r2SCAN+D3(BJ) predicts that Al2Se5 (Cc) has a volume of the conventional unit cell of 703.7 Å³ and a number of formula units Z of 4.
DFT (PBEsol) gives BeAg2SnTe4 (I-4) a volume of the conventional unit cell of 469.3 Å³, a number of atoms in the cell of 16 and a volume per atom of 29.33 Å³.
DFT (PBEsol) gives Cd2Zn3O5 (R3m) a volume of the conventional unit cell (hexagonal axes) of 400.3 Å³ and a number of formula units Z of 3.
r2SCAN+rVV10+SOC predicts that K2PbF2Cl2 (I4/mmm) has a volume of the conventional unit cell (14 atoms) of 361.2 Å³.
DFT (r2SCAN) predicts that LuBiO3 (R-3) has a volume of the conventional unit cell (hexagonal axes, Z = 6) of 508.8 Å³.
hybrid DFT (HSE06) predicts that AgScS2 (I-42d) has a volume of the conventional unit cell (Z = 4) of 391.7 Å³ and a volume per atom of 24.48 Å³.
DFT (r2SCAN) predicts that Mg2Au4ZnPb (P63/mmc) has a volume of the conventional unit cell (Z = 2) of 302.7 Å³.
DFT (PBE) gives W2MnB6 (Cmcm) a volume of the conventional unit cell of 326.9 Å³, a number of formula units Z of 4 and a volume per atom of 9.080 Å³.
PET-OMAD-S (machine-learned potential) gives Ba3STe2 (P-3m1) a volume of the conventional unit cell (Z = 1) of 229.3 Å³.
DFT (r2SCAN) predicts that Ta8Nb3 (C2/m) has a volume of the conventional unit cell (Z = 2) of 396.9 Å³.
hybrid DFT (HSE06) gives monoclinic yttrium sesquioxide a volume of the conventional unit cell of 410.0 Å³, a number of atoms in the cell of 30 and a volume per atom of 13.67 Å³.
DFT (PBEsol) gives InBP2 (P3m1) a volume of the conventional unit cell (8 atoms) of 141.7 Å³ and a volume per atom of 17.71 Å³.
DFT (r2SCAN) gives YMg3As3 (R-3) a volume of the conventional unit cell (hexagonal axes, 42 atoms) of 1009 Å³.
r2SCAN+D4 gives 312 MAX phase Ti3GeC2 a volume of the conventional unit cell (Z = 2) of 146.2 Å³ and a volume per atom of 12.18 Å³.
SOGGA predicts that SrMgCoGa2 (P4/mmm) has a volume of the conventional unit cell (Z = 1) of 100.4 Å³.
DFT (r2SCAN) gives K3Na3ZnF8 (R-3m) a volume of the conventional unit cell (hexagonal axes, 45 atoms) of 700.2 Å³.
r2SCAN+rVV10 gives CsTaSe3 (Cmc2_1) a volume of the conventional unit cell (Z = 4) of 604.4 Å³ and a volume per atom of 30.22 Å³.
MEAM (force field) predicts that 14H-carborundum (P3m1) has a volume of the conventional unit cell of 289.9 Å³ and a number of formula units Z of 14.
DFT (PBEsol) gives FeAlF5 (Immm) a volume of the conventional unit cell (Z = 2) of 166.5 Å³.
PET-OMAD-S (machine-learned potential) predicts that GaIn4AsSb4 (R3m) has a volume of the conventional unit cell (hexagonal axes) of 967.7 Å³, a number of formula units Z of 3 and a volume per atom of 32.26 Å³.
AM05 gives rutile SnO2 (P42/mnm) a volume of the conventional unit cell of 75.68 Å³, a number of atoms in the cell of 6 and a volume per atom of 12.61 Å³.
r2SCAN+D3(BJ) gives HfTeSe4 (C2/m) a volume of the conventional unit cell of 319.1 Å³, a number of formula units Z of 2 and a volume per atom of 26.59 Å³.
PBE+D3 predicts that Zn7S5Se2 (I-4m2) has a volume of the conventional unit cell of 585.2 Å³ and a number of formula units Z of 2.
DFT (PBEsol) predicts that InBSb2 (P-4m2) has a volume of the conventional unit cell (4 atoms) of 101.6 Å³.
r2SCAN+rVV10 predicts that CuMgZn8S9Cl (Pmc2_1) has a volume of the conventional unit cell (40 atoms) of 788.4 Å³.
rev-vdW-DF2 gives TiTaSi4 (F222) a volume of the conventional unit cell of 347.8 Å³, a number of formula units Z of 4 and a volume per atom of 14.49 Å³.
DFT (PBE) predicts that tetragonal perovskite lead(II) titanate has a volume of the conventional unit cell (Z = 1) of 70.18 Å³.
hybrid DFT (HSE06) predicts that HfSn3S7Se (R3m) has a volume of the conventional unit cell (hexagonal axes, Z = 3) of 861.9 Å³.
DFT (PBEsol) gives calcite-type scandium orthoborate a volume of the conventional unit cell (hexagonal axes) of 298.0 Å³ and a number of formula units Z of 6.
DFT (PBEsol) predicts that titanium(IV) oxide (TiO2) (Fd-3m) has a volume of the conventional unit cell of 580.9 Å³ and a number of atoms in the cell of 24.
GFN1-xTB (tight binding) predicts that B2 NiSi (Pm-3m) has a volume of the conventional unit cell (Z = 1) of 26.07 Å³.
DFT (PBE) gives niobium tetratelluride (NbTe4) (P4/mcc) a volume of the conventional unit cell (10 atoms) of 312.0 Å³.